Computed values

C2H2AgClN2S2 (001) (space group P2_12_12_1, no. 19), outermost layer S, subsurface Ag; r2SCAN+rVV10; mean in-plane tensile surface stress -0.5 N/m